Mo7N8Ti (P-6m2) | r2SCAN+SOC (remark: doubtful: it includes the strain energy of another functional's geometry) | formation energy -0.7 eV atom⁻¹
Au2Al (Pnma), (001) surface, 17.7 Å film | DFT (LDA) (remark: doubtful: it includes the strain energy of another functional's geometry) | surface formation energy 1.5 J/m2
CaYMn2O6 (Pmc21) | r2SCAN+U | ħω_p 2.52 eV | root-mean-square Fermi velocity 4.21 ×10⁵ m/s | ρλ 35.3 ×10⁻¹⁶ Ω m² | minimum plasma energy ħω_p 2.35 eV | plasma frequency along the direction where it is highest 2.68 eV | electrical resistivity times electron mean free path (ρ·λ) for transport along the best axis 31.1 ×10⁻¹⁶ Ω m²
C14H14N4O3S (P21) | r2SCAN+rVV10 | shortest H–N bond length 1.02 Å | shortest C–H bond length 1.07 Å | shortest C–O bond length 1.23 Å | shortest C–N bond length 1.33 Å | shortest C–C distance 1.37 Å | shortest C–S bond length 1.68 Å
AuNpN (P4/nmm), (001) surface | DFT (r2SCAN) | workfunction 4.5 eV
LaO9Ta3 (C2/m), vacant oxygen site, Wyckoff position 4i (0.32, 0, 0.0), at the chemical potential limit that most favours the defect | r2SCAN with HSE06 band edges (remark: further charges may be stable) | defect formation energy with EF halfway between the VBM and CBM -2.77 eV
GeSi5 (P-3m1), uniaxially strained by +2% along [0001] | Tersoff (force field) | strain-induced change in total energy 4.121 meV atom⁻¹ | longitudinal stress in uniaxial tension (+) or compression (−) 3.229 GPa
BeN4Si2Zn (I-4), conduction electrons | r2SCAN + spin-orbit coupling | peak thermoelectric power factor per relaxation time at 300 K 4.0 ×10¹⁰ W/(m K² s) | peak thermoelectric power factor per relaxation time at 600 K 15 ×10¹⁰ W/(m K² s) | peak thermoelectric power factor per relaxation time at 900 K 31 ×10¹⁰ W/(m K² s)